Q: What does PBEsol give for Ti₂MnFePt₄ [Cmmm, no. 65]?
A: The enthalpy of mixing ΔH_mix from the I4/mmm end members TiFePt₂ and TiMnPt₂ is 0.786 meV per atom, the isotropic Poisson ratio (VRH) is 0.285, the polycrystalline longitudinal sound velocity is 5.060 km/s, the speed of sound (shear waves, polycrystal) is 2.775 km/s and the θD^el is 380.6 K.